First-principles data

We ran DD-RSH-CAM with spin-orbit coupling on Cd5P2I4 (space group Cm) and found that its calculated DD-RSH-CAM E_g(min. direct) − E_g(fundamental) is 0.00 eV. When Cs3At2Br (space group P-3m1, No. 164) is calculated with r2SCAN+rVV10, the E_above_hull is 47 meV/atom, the mass density is 4.50 g/cm³ and the ΔE_f with SOC is -1.643 eV per atom. When Ag2MgAlTe4 (space group I-4, No. 82) is calculated with r2SCAN+rVV10, the centre of gravity of the occupied Te 5p states with respect to the Fermi energy is -2.19 eV. When Cs2MnSe2 (space group Ibam) is calculated with r2SCAN+rVV10, the Cs 5p PDOS per atom integrated over occupied states is 6.0, the centroid of the occupied Cs 5p PDOS (E_VBM = 0) is -8.63 eV, the Mn 3d PDOS per atom integrated over occupied states is 5.4, the centroid of the occupied Mn 3d PDOS (E_VBM = 0) is -2.28 eV, the Se 4p PDOS per atom integrated over occupied states is 5.2 and the centroid of the occupied Se 4p PDOS (E_VBM = 0) is -1.64 eV.